WIr3 (space group Pmmn); DFT-r2SCAN; energy above hull 28 meV/atom; cohesive energy 7.67 eV/atom; states at Fermi level 0.53 per eV per atom; unenhanced Sommerfeld coefficient 4.96 mJ/(mol K²); density 21.8 g/cm³; formation energy with spin-orbit coupling -0.333 eV/atom
NbAl2 (space group Cmmm); DFT-r2SCAN; energy above hull 55 meV/atom; cohesive energy 4.94 eV/atom; states at Fermi level 0.42 per eV per atom; unenhanced Sommerfeld coefficient 2.97 mJ/(mol K²); density 5.05 g/cm³
NiZn (space group C2/m); DFT-r2SCAN; energy above hull 68 meV/atom; cohesive energy 3.25 eV/atom; states at Fermi level 0.47 per eV per atom; unenhanced Sommerfeld coefficient 2.24 mJ/(mol K²); density 8.83 g/cm³
LaPd2Al8 (space group C2/m); DFT-r2SCAN; energy above hull 0.0 meV/atom; cohesive energy 4.30 eV/atom; states at Fermi level 0.18 per eV per atom; unenhanced Sommerfeld coefficient 4.6 mJ/(mol K²); density 4.79 g/cm³